Computed values

When La$_6$Sn$_2$AsSe$_3$ [C2/m] is calculated with r2SCAN+rVV10, the La–As nearest-neighbor distance is 3.09 angstrom, the La–Se nearest-neighbor distance is 3.10 angstrom and the La–Sn nearest-neighbor distance is 3.14 angstrom.